* TiO2(B) (C2/m): PBEsol unit cell volume 283.4 Å³, number of formula units Z 8
* Zn2HfSiO6 (R3): PBEsol unit cell volume (hexagonal axes, Z = 3) 298.1 Å³
* spinel nickel cobalt oxide (Fd-3m): r2SCAN unit cell volume 514.4 Å³, number of formula units Z 8
* PbSi3Ge4 (P3m1): r²SCAN+SOC unit cell volume (8 atoms) 188.2 Å³
* hcp elemental magnesium (P63/mmc): LDA unit cell volume 43.22 Å³, number of atoms in the cell 2
* Sn5CdS6 (C2/m): SevenNet-l3i5 (machine-learned potential) unit cell volume (24 atoms) 586.5 Å³, volume per atom 24.44 Å³
* Na4Br3Cl (Pm-3m): SCAN unit cell volume 196.8 Å³, number of formula units Z 1, volume per atom 24.60 Å³
* lithium tetrathiophosphate (Li3PS4) (I-42m): PBEsol unit cell volume (Z = 2) 306.4 Å³
* half-Heusler YNiBi (F-43m): PBE unit cell volume 274.0 Å³, number of formula units Z 4, volume per atom 22.84 Å³
* cubic trihafnium tetranitride: HSE06 unit cell volume 300.1 Å³, number of atoms in the cell 28
* YSbBr6 (P-31m): HSE06+D3 unit cell volume (8 atoms) 270.6 Å³
* TaNbO5 (Pmn21): LDA unit cell volume (Z = 2) 190.2 Å³
* SiGe (R3): optB88-vdW unit cell volume (hexagonal axes) 481.8 Å³, number of formula units Z 12
* BiSnBaNaO6 (F-43m): PBE unit cell volume (40 atoms) 611.3 Å³
* alpha-aluminum(III) oxide: r²SCAN+rVV10 unit cell volume (hexagonal axes) 253.8 Å³, number of atoms in the cell 30
* Au4AgPdSn2 (R3m): PET-OMat-S (machine-learned potential) unit cell volume (hexagonal axes, Z = 3) 458.6 Å³, volume per atom 19.11 Å³
* GaPt5Mn2 (Pbam): r2SCAN unit cell volume 237.9 Å³, number of atoms in the cell 16
* 4H-carborundum (P63mc): PBEsol unit cell volume 82.53 Å³, number of atoms in the cell 8, volume per atom 10.32 Å³
* ThTe2Se (P21/m): HSEsol unit cell volume (8 atoms) 264.6 Å³, volume per atom 33.07 Å³
* Ta2Zr2Mg5 (Immm): HSE06 unit cell volume (Z = 2) 385.0 Å³
* RaAg2Tl (C2/m): r2SCAN unit cell volume (16 atoms) 488.6 Å³
* LaCa3O4 (C2/m): r2SCAN unit cell volume 235.0 Å³, number of formula units Z 2
* Pd2Si (I4/mmm): HSE06 unit cell volume (Z = 2) 91.29 Å³
* Ba2AuSi (R3m): optB86b-vdW unit cell volume (hexagonal axes, Z = 3) 449.6 Å³
* OsTh2Te (P63/mmc): PBE unit cell volume (Z = 2) 235.2 Å³
* AlSc4Y3N8 (Pmmm): PBEsol unit cell volume 193.5 Å³, number of formula units Z 1, volume per atom 12.09 Å³
* SnPbS2 (P21/m): r²SCAN+rVV10 unit cell volume 199.9 Å³, number of formula units Z 2, volume per atom 24.98 Å³
* H2HgNCl (Pmma): SCAN+rVV10 unit cell volume (Z = 2) 149.1 Å³
* PtCo4Zr (F-43m): r2SCAN unit cell volume (24 atoms) 313.9 Å³
* Sb2S3 (C2/m): PBE+D3(BJ) unit cell volume 476.5 Å³, number of formula units Z 4, volume per atom 23.83 Å³
* ordered Sr0.5Ca0.5O (P4/mmm): HSE06 unit cell volume 62.26 Å³, number of atoms in the cell 4, volume per atom 15.56 Å³
* AuZr2Hf (P4/mmm): SevenNet-l3i5 (machine-learned potential) unit cell volume 86.11 Å³, number of atoms in the cell 4, volume per atom 21.53 Å³